Calculated properties

Calculations on BiAlSbO6 [P-31c, trigonal] with r²SCAN yield an electronic DOS at the Fermi energy of 0.24 per eV per atom.
Calculations on K3O4F [I4/mmm] with SevenNet-l3i5 (machine-learned potential) yield a wavenumber of the lowest-lying optical phonon at the Brillouin zone centre (negative if imaginary) of 34.49 cm⁻¹.
Calculations on PtZn2 [P-3m1, trigonal] (with the lattice vectors of PtAu2) with vdW-DF-C09 yield a wavenumber of the lowest-lying optical phonon at the Brillouin zone centre (negative if imaginary) of 62.84 cm⁻¹.
With r²SCAN, we obtain for NaZnHP2O7 [P-1, triclinic] (300 K) a phonon thermal conductivity in the a direction inside one 100 nm grain of 1.4 W/(m·K), a κ_L along b in a single 100 nm grain of 1.7 W/(m·K) and a lattice thermal conductivity along the c axis within a single 100 nm grain of 1.3 W/(m·K).
With PET-OMAD-S (machine-learned potential), we obtain for Mo2WAl9 [Fmmm, orthorhombic] a wavenumber of the lowest-lying optical phonon at the Brillouin zone centre (negative if imaginary) of 30.63 cm⁻¹.
Calculations on the (11-20) face of actinium mononitride (AcN) [R3m, rhombohedral] with r2SCAN+rVV10 yield a surface formation energy of 1.0 J/m².
With r²SCAN, we obtain for a CsCl-type MgRh(111) slab (outermost layer a half layer of Rh, subsurface Mg) a surface formation energy of 2.0 J/m².
Calculations on a Co2VSn(100) slab [Fm-3m, cubic] (outermost layer a half layer of Co, subsurface VSn) with r²SCAN yield a work function Φ of 4.3 eV.